Simulation summary

compound & symmetry & functional & crystal density [g/cm3] & density of states at the Fermi level [per eV per atom] \\
\hline
Mn2TiRuO6 & P-1, triclinic & r2SCAN+U & 5.41 & 0.071 \\